| Compound | Space group | Theory | Result |
|---|---|---|---|
| Ag2CuMg | I4/mmm, tetragonal | r2SCAN | energy above the ground-state hull 67 meV/atom; E_coh 2.89 eV per atom; total DOS at the Fermi energy 0.28 per eV per atom; band value of the electronic specific heat coefficient 2.64 mJ/(mol K²); theoretical density 7.89 g cm⁻³ |
| Au8Pt2Pd | C2/m, monoclinic | r2SCAN | energy above the ground-state hull 18 meV/atom; E_coh 3.91 eV per atom; total DOS at the Fermi energy 0.29 per eV per atom; band value of the electronic specific heat coefficient 7.5 mJ/(mol K²); theoretical density 18.61 g cm⁻³; E_form (SOC) -0.022 eV per atom |